Simulation summary

Task: estimate the r2SCAN+U result for Li2CoGaO4 [P6_3mc].
Answer: ⁷Li quadrupolar coupling constant 0.287 MHz